First-principles data

compound & space group & theory & states at the Fermi level [per eV per atom] \\
\hline
Ca3Zn2Sn7 & P2/m & r²SCAN & 0.35 \\
Ti2NiPt2CuZn2 & P-4m2, tetragonal & r²SCAN & 0.53 \\
Mn2RhSi & I-4m2, tetragonal & r²SCAN & 0.51 \\
TaPdAl2 & P4/mmm, tetragonal & r²SCAN & 0.37 \\
Y2ScAg & P4mm, tetragonal & r²SCAN & 0.95 \\
Mn2Cm2O7 & Fd-3m, cubic & r2SCAN+U & 0.020 \\
HfTa2Nb3 & P4/mmm & r²SCAN & 1.60 \\
MgCo6Zn6 & Immm & r²SCAN & 0.39 \\
V7Ru & Im-3m, cubic & r²SCAN & 1.25 \\
Ta2MnRu3 & P4/mmm, tetragonal & r²SCAN & 0.31 \\
Ti4MoCo5 & P4/mmm & r²SCAN & 0.56 \\
Hf2Co5B4 & Fmmm, orthorhombic & r²SCAN & 0.45 \\
ScPd7Sb2 & I4/mmm & r²SCAN & 0.28 \\
Sc2CuAgSn2 & P3m1 & r²SCAN & 0.16 \\
La2PtO4 & I4/mmm & r²SCAN & 0.21 \\
CoAl6Ge2 & P-62m, hexagonal & r²SCAN & 0.17 \\
CaMn4Se8 & R-3m, rhombohedral & r²SCAN & 0.51 \\
LaZrIn6 & P4/mmm, tetragonal & r²SCAN & 0.36 \\
BaCu2Si2 & Cmcm, orthorhombic & r²SCAN & 0.40 \\
La2Ni2SbP & P-6m2 & r²SCAN & 0.45 \\
Cu3Co4O12 & Im-3, cubic & r2SCAN+U & 0.57 \\
Ti3FeCu2Al3 & P-62m, hexagonal & r²SCAN & 0.53 \\
La2Si3 & P-1, triclinic & r²SCAN & 0.46 \\
Mg17PdAl11 & Cm & r²SCAN & 0.34 \\